formula  space group  functional  net magnetic moment [μB per formula unit]
monoclinic Cd₂AsBr  No. 10  r2SCAN+rVV10  0.00
SnP2O7  P-1  r2SCAN+rVV10  0.00